Calculated properties

With r²SCAN, we obtain for TiTa₆Nb₅ (Immm, orthorhombic) an interband contribution to ε2 at 3 eV of 17 and an interband contribution to ε2 at 5 eV of 20. With r²SCAN, we obtain for Y3Mg3Cu2Ga (P-62m) an interband contribution to ε2 at 3 eV of 8.6 and an interband contribution to ε2 at 5 eV of 6.1. Calculations on Ca₃Ga₄Al₇ (C2/m, monoclinic) with r²SCAN yield an interband contribution to ε2 at 3 eV of 20 and an interband contribution to ε2 at 5 eV of 4.6. With r2SCAN+rVV10, we obtain for In6GaBi2 (Amm2) an interband contribution to ε2 at 0.5 eV of 155, an interband contribution to ε2 at 0.75 eV of 105, an interband contribution to ε2 at 1 eV of 76, an interband contribution to ε2 at 1.25 eV of 60, an interband contribution to ε2 at 1.5 eV of 52 and an interband contribution to ε2 at 2 eV of 32. Calculations on Y₂PdSe (Cmcm, orthorhombic) with r²SCAN yield an interband contribution to ε2 at 3 eV of 7.2 and an interband contribution to ε2 at 5 eV of 7.2. With r²SCAN, we obtain for LaRh₄As₃ (P4/mmm, tetragonal) an interband contribution to ε2 at 0.5 eV of 60, an interband contribution to ε2 at 0.75 eV of 41, an interband contribution to ε2 at 1 eV of 36, an interband contribution to ε2 at 1.25 eV of 33, an interband contribution to ε2 at 1.5 eV of 30 and an interband contribution to ε2 at 2 eV of 16. Calculations on Y₂Rh₄ZnGa₃ (P4̄m2, tetragonal) with r²SCAN yield an interband contribution to ε2 at 3 eV of 11 and an interband contribution to ε2 at 5 eV of 5.8. Calculations on TiNbAs (Pmmn) with r²SCAN yield an interband contribution to ε2 at 3 eV of 18 and an interband contribution to ε2 at 5 eV of 12.